First-principles data

formula & symmetry & method & result \\
\hline
WCrB2 & I41md & r2SCAN & cell volume V 151.2 Å³; number of atoms in the cell 16 \\
TiCo2PdSi5 & P3m1 & r2SCAN & volume of the conventional unit cell (9 atoms) 126.4 Å³; volume per atom 14.05 Å³ \\
ordered SnSe$_{0.5}$Te$_{0.5}$ & C2/m & PET-OMat-S (machine-learned potential) & conventional cell volume (16 atoms) 483.3 Å³ \\
Ir3Ge & Fm-3m & LDA & unit cell volume (16 atoms) 227.1 Å³ \\
Ti$_3$AlC (titanium aluminum carbide) & Pm-3m & PBEsol & unit cell volume (5 atoms) 70.99 Å³; volume per atom 14.20 Å³ \\
intermetallic TiW$_2$ & P6$_3$/mmc & r2SCAN & volume of the conventional unit cell (Z = 4) 206.1 Å³ \\
TaAs$_2$ (tantalum arsenide) & C2/m & MS-B86bl & unit cell volume 214.1 Å³; number of atoms in the cell 12 \\
BeAg2GeO4 & #82 & vdW-DF3-opt2 & conventional cell volume 190.2 Å³; number of formula units Z 2; volume per atom 11.89 Å³ \\
Sr$_3$La$_4$O$_9$ (strontium lanthanum oxide) & P-3m1 & r2SCAN & unit cell volume (Z = 1) 271.2 Å³ \\
intermetallic MoPd$_8$ & I4/mmm & PBEsol & unit cell volume 261.5 Å³; number of formula units Z 2 \\
CsDyBeSe3 & P21/m & r2SCAN+rVV10 & unit cell volume (Z = 2) 352.8 Å³; volume per atom 29.40 Å³ \\
Ga$_7$N$_3$As$_4$ & R3 & HSE06 & unit cell volume (hexagonal axes) 714.6 Å³; number of formula units Z 3 \\